According to LDA, Y6In2O [Fm-3m] has a cell volume of 841.2 Å³ and a number of atoms in the cell of 36.

At the PBEsol level, PNO [P3_2] shows a conventional cell volume of 101.5 Å³ and a number of atoms in the cell of 9.

At the r2SCAN level, HfFe2Co3 [P-3m1] shows a cell volume V (Z = 1) of 77.64 Å³ and a volume per atom of 12.94 Å³.

According to r2SCAN, CuGe2As3 [Cc] has a volume of the unit cell (Z = 4) of 527.1 Å³.